Task: estimate the PBE+U result for Tl<sub>4</sub>FeF<sub>7</sub> (thallium iron fluoride) (space group No. 216).
Answer: unit cell volume (48 atoms) 1200 Å³

Task: estimate the HSE06 result for VTa2N3 (space group R32).
Answer: cell volume (hexagonal axes, 18 atoms) 179.4 Å³ and volume per atom 9.967 Å³

Q: What does r2SCAN give for SrLa<sub>3</sub>Co intermetallic (space group No. 65)?
A: The volume of the conventional unit cell (20 atoms) is 735.4 Å³.

Task: estimate the OFR2 result for NbSiP (space group No. 129).
Answer: conventional cell volume 90.30 Å³ and number of atoms in the cell 6